Simulation summary

Within r2SCAN, Zr₅Al₃N (P6₃/mcm) is found to have a net moment of 0.00 μB/atom. Within PBEsol, Y₃Co₇Pd₂ (R3̄m) is found to have a net moment of 0.67 μB/atom. Pu₂Ga (P6₃/mmc) was studied in r2SCAN, where its net moment equals 0.00 μB/atom. CuGaMoO5 (P4/nmm) was studied in r2SCAN, where its net moment equals 0.00 μB/atom. PaNpPu₂S₄ (P2/m) was studied in r2SCAN, where its net moment equals 0.41 μB/atom. NiRu2Pt (Pmm2) was studied in r2SCAN, where its net moment equals 0.00 μB/atom. Ba₃SrAu₂ (C2/m) was studied in r²SCAN+rVV10, where its net moment equals 0.05 μB/atom. Within r2SCAN, Ti₄Fe₃Ir (P4/mmm) is found to have a net moment of 0.12 μB/atom. Within HSE06, K4Cr4Te7Se (R3m) is found to have a net moment of 0.75 μB/atom. Within r2SCAN, V2Ru5As (Pbam) is found to have a net moment of 0.00 μB/atom. Within r2SCAN, Y₅Cu (C2/m) is found to have a net moment of 0.00 μB/atom. Dy3Cu2Ga3 (Cmcm) was studied in r2SCAN (remark: 4f moments left out), where its net moment equals 0.00 μB/atom. Within r2SCAN, CaAg2ZrO4 (P2/c) is found to have a net moment of 0.00 μB/atom. BaCu4O4 (P4/nbm) was studied in r²SCAN+U, where its net moment equals 0.22 μB/atom. SrNi₄Au₈ (I4/mmm) was studied in r2SCAN, where its net moment equals 0.00 μB/atom. Within r2SCAN, Tl₂Te₃O₇ (P1̄) is found to have a net moment of 0.00 μB/atom. Within r²SCAN+rVV10, Rb2TeS2 (Cmc21) is found to have a net moment of 0.00 μB/atom. Within r2SCAN, Ti3SnO8 (P2) is found to have a net moment of 0.00 μB/atom. Within r²SCAN+rVV10, NiSe₄ (P2₁/c) is found to have a net moment of 0.09 μB/atom. Within r2SCAN, Sc₄AgP (F4̄3m) is found to have a net moment of 0.19 μB/atom. Within r²SCANh, Ba₈BeSn₇O₁₆ (P1) is found to have a net moment of 0.00 μB/atom. Within r2SCAN, NiCr₂S₄ (C2/m) is found to have a net moment of 0.00 μB/atom. Within r2SCAN, Y₅Pd₂In (I4/mcm) is found to have a net moment of 0.09 μB/atom. Within r2SCAN, AgScMoO₅ (Cccm) is found to have a net moment of 0.00 μB/atom. LaCrGa₅ (P4/mmm) was studied in r2SCAN, where its net moment equals 0.00 μB/atom. Cs2KEuF6 (P-1) was studied in r2SCAN, where its net moment equals 0.60 μB/atom. Within r2SCAN, In₃GaAl₈P₁₂ (P1) is found to have a net moment of 0.00 μB/atom. Within r2SCAN, Fe₆RhPt (P4/mmm) is found to have a net moment of 2.38 μB/atom. Within MN15-L, SrNiO3 (Pm-3m) (remark: doubtful) is found to have a net moment of 0.00 μB/atom. Fe₃CuO (Pm3̄m) was studied in LDA, where its net moment equals 1.27 μB/atom. TiFe₂Co₃ (Cmmm) was studied in r2SCAN, where its net moment equals 1.76 μB/atom. Within r2SCAN, PdSe (P4₂/mbc) is found to have a net moment of 0.00 μB/atom.